Calculated properties

[r2SCAN] tetragonal SrAgIn5 in P4/mmm, #123: mean net atomic charge of Sr from Bader analysis = 1.25 e, mean net atomic charge of Ag from Bader analysis = -0.57 e, mean net atomic charge of In from Bader analysis = -0.14 e
[r2SCAN] filled skutterudite CeFe4P12 in Im-3, #204: distance to the convex hull = 0.0 meV atom⁻¹, cohesive energy per atom = 4.32 eV atom⁻¹, theoretical density = 5.22 g/cc
[r2SCAN] tetragonal Mg3In4Al in I4/mmm, #139: G-modulus = 15.0 GPa, E = 40.8 GPa, ν = 0.36, theoretical density = 5.21 g/cc, incompressibility K = 48.7 GPa, A^U = 0.27
[r2SCAN] hexagonal dinickel silicide (11-20) surface in P-62m, #189, Ni termination above 3 Si: electron work function = 4.9 eV [lab value: Ni2Si (Pnma): work function = 4.94 eV]
[r2SCAN] cubic HoOH in F-43m, #216: formation energy per atom = -2.6 eV atom⁻¹
[HSE06] monoclinic Na2PuS3 in C2/m, #12: computed direct band gap = 1.72 eV
[HSE06 + SOC] orthorhombic LaInSe2 in Amm2, #38, hole transport: Seebeck coefficient (1e+18 cm⁻³ doping, 600 K) = 131 uV/K, Seebeck coefficient (1e+19 cm⁻³ doping, 600 K) = 260 uV/K, Seebeck coefficient (1e+20 cm⁻³ doping, 600 K) = 122 uV/K
[Boltzmann equation in r2SCAN, with O's mass set to 115] tetragonal indium monoxide in I4/mmm, #139, temperature: 300, mass of: O, mass: 115.0: share of κ_lat due to interband phonon tunnelling at 300 K (r2SCAN, Boltzmann equation, mass substitution on one element) = 1.20 %, relative weight of four-phonon processes in the scattering of heat-conducting phonons at 300 K after changing the mass of one atomic species (r2SCAN Boltzmann transport) = 7.8 %, mean free path above which phonons carry half of the heat at 300 K (Boltzmann transport equation, r²SCAN, altered mass for one element) = 100.1 nm, lattice thermal conductivity along the a axis at 300 K from the Boltzmann transport equation in r2SCAN with the atomic mass of one element changed = 18.96 W m-1 K-1, κ_L along b at 300 K (r2SCAN, phonon BTE, modified mass for one element) = 18.96 W m-1 K-1, r²SCAN Boltzmann transport lattice thermal conductivity κ_lat along c at 300 K with an artificial mass for one element = 12.85 W m-1 K-1
[HSE06+D3] rhombohedral Sb2S2Se in R-3m, #166: lowest ω_opt(Γ) (< 0 if imaginary) = 54.63 1/cm
[HSE06] ZnWF6 in R-3: largest magnitude of the magnetisation integrated over one W-centred atomic sphere = 0.96 μ_B
[r2SCAN] hexagonal La3Rh2IrSn3 in P-62m, #189: N(E_F) including spin-orbit coupling = 0.77 per eV per atom
[r2SCAN] BaNi2Si2 in Cmcm, (111) surface, ending in Si over Ni: E_surf = 1.3 J/m^2